Simulation summary

## orthorhombic Cs$_2$CdTiSe$_4$ (Imm2)
r²SCAN results
volume of the conventional unit cell: 587.5 Å³
number of formula units Z: 2

## monoclinic ZrVSi$_2$ (P2$_1$/m)
WC results
cell volume V (8 atoms): 122.6 Å³